Calculated properties

r²SCAN predicts that MoP (space group P-6m2) has a phonon-limited basal-plane resistivity at 300 K of 12.53 micro-ohm cm, a phonon resistivity ρ_ph parallel to c at T = 300 K of 9.105 micro-ohm cm, an e-ph coupling constant of 0.278 and a mean free path l_e of conduction electrons at 300 K of 10.65 nm.